Simulation summary

With HSE06, we obtain for MnAlF5 (space group Immm) a unit cell volume (14 atoms) of 172.3 Å³ and a volume per atom of 12.31 Å³.
Calculations on Mg2CuInS4 (space group I-42m) with PET-MAD-S 1.6 (machine-learned potential) yield a cell volume (Z = 2) of 351.4 Å³.
With r2SCAN, we obtain for VPd2Au (space group P4/mmm) a unit cell volume (4 atoms) of 60.25 Å³.
Calculations on LuSc3O6 (space group Pcca) with r2SCAN yield a unit cell volume of 990.4 Å³ and a number of formula units Z of 8.
With PBEsol, we obtain for Rb2PdCl2FBr (space group Amm2) a unit cell volume of 407.8 Å³ and a number of formula units Z of 2.
Calculations on Ti2FeRuCo2Al2 (space group P-4m2) with r2SCAN yield a cell volume of 99.73 Å³, a number of atoms in the cell of 8 and a volume per atom of 12.47 Å³.
Calculations on LiLu5Ti2O12 (space group Cc) with r²SCANh yield a conventional cell volume of 912.0 Å³ and a number of formula units Z of 4.
With PBEsol, we obtain for Be4Se3S (space group P-43m) a unit cell volume (8 atoms) of 129.6 Å³.